## B2 MnPt (Pm-3m)
r²SCAN+rVV10 results
remark: not the ground state
conventional cell volume (2 atoms): 29.85 Å³

## cubic Sr$_{6}$SnPbO$_{2}$ (Fm$\bar{3}$m, no. 225)
WC results
cell volume V: 1070 Å³
number of atoms in the cell: 40

## trigonal Cd$_{3}$Hg$_{3}$S$_{2}$Se$_{4}$ (P3m1, no. 156)
B3LYP results
unit cell volume (Z = 1): 356.0 Å³
volume per atom: 29.67 Å³

## triclinic CoSb$_{2}$Te$_{5}$ (P1, no. 1)
r²SCAN+rVV10 results
unit-cell volume: 1905 Å³
number of formula units Z: 8
volume per atom: 29.76 Å³

## monoclinic K$_{2}$ZrTiO$_{6}$ (Cm, no. 8)
r²SCAN+rVV10 results
unit cell volume (20 atoms): 264.3 Å³
volume per atom: 13.21 Å³

## A15 Mo$_{3}$Ir
GGA-PBEsol results
unit-cell volume: 120.6 Å³
number of formula units Z: 2

## tetragonal RuCuZn$_{2}$ (P4/mmm, no. 123)
MACE-MPA-0 (machine-learned potential) results
unit cell volume: 53.41 Å³
number of atoms in the cell: 4
volume per atom: 13.35 Å³

## ZnTa2O6 (P42/mnm)
HSE results
conventional cell volume: 206.8 Å³
number of atoms in the cell: 18
volume per atom: 11.49 Å³

## γ-PbGe$_{4}$O$_{9}$
r²SCAN results
cell volume (28 atoms): 357.0 Å³

## Pr5O4(TeO3)2Br3 (C2/m)
r²SCAN results
unit cell volume: 776.8 Å³
number of formula units Z: 2

## tetragonal BaLa$_{3}$ (P4/mmm, no. 123)
GGA-PBEsol results
conventional cell volume: 150.5 Å³
number of formula units Z: 1

## tetragonal ErCuSb$_{2}$ (P4/nmm, no. 129)
r²SCAN results
unit cell volume (Z = 2): 178.7 Å³

## hexagonal Mg$_{3}$NiPd$_{2}$In$_{3}$ (P$\bar{6}$2m, no. 189)
r²SCAN results
volume of the unit cell (Z = 1): 162.0 Å³
volume per atom: 18.00 Å³

## Mg2Zn2S3Te (P3m1)
SCAN results
volume of the unit cell (8 atoms): 185.0 Å³
volume per atom: 23.13 Å³

## monoclinic Mg$_{2}$Cd (C2/c, no. 15)
r²SCAN+SOC results
cell volume V (Z = 4): 256.3 Å³
volume per atom: 21.36 Å³

## cubic BaSrFeTaO$_{6}$ (F$\bar{4}$3m, no. 216)
GGA-PBEsol results
remark: not the ground state
unit cell volume: 512.4 Å³
number of formula units Z: 4
volume per atom: 12.81 Å³